compound	symmetry	case	theory	result
Sr₂CaWN₄	Pmn2₁, no. 31	neutral missing N atom (V(N)) (site 1 of 3), supercell of 32 atoms	PBEsol	total magnetization of the cell 1 μ_B
Co4B3	C2/c	neutral Co vacancy (site 1 of 2), 42-atom cell, B-rich	r2SCAN	formation enthalpy 1.0 eV
cadmium orthoborate (Cd₃(BO₃)₂)	Pnnm, no. 58	-	r2SCAN	magnetic moment per atom 0.0 μB per atom
2H-NbS2	P63/mmc	+2.25% biaxial strain in the (0001) plane	rev-vdW-DF2	density of states N(E) averaged over approximately EF ± 0.2 eV 0.990 states/eV per atom; E_strained − E_unstrained 13.09 meV per atom; ⟨σ∥⟩ (tension positive) 4.953 GPa